First-principles data

crystal & symmetry & theory & result \\
\hline
YRuP & P-62m & r2SCAN & mean Bader basin volume (Y) 13.5 Å³; mean Bader basin volume (Ru) 18.5 Å³; mean Bader basin volume (P) 18.9 Å³ \\
YAgMgF₆ & P4₂nm, no. 102 & r2SCAN & largest Pockels coefficient 0.71 pm/V; largest n3r 2.45 pm/V; largest n3r over the permittivity along the field 0.39 pm/V \\